1. Ba4OSe2S (Imma, no. 74): r2SCAN+rVV10 mean Bader effective charge QB of Ba 1.44 e, mean Bader effective charge QB of O -1.50 e, mean Bader effective charge QB of Se -1.41 e, mean Bader effective charge QB of S -1.44 e
2. CoRb2Te2 (Ibam, no. 72): r2SCAN+rVV10 mean Bader effective charge QB of Rb 0.78 e, mean Bader effective charge QB of Co 0.52 e, mean Bader effective charge QB of Te -1.04 e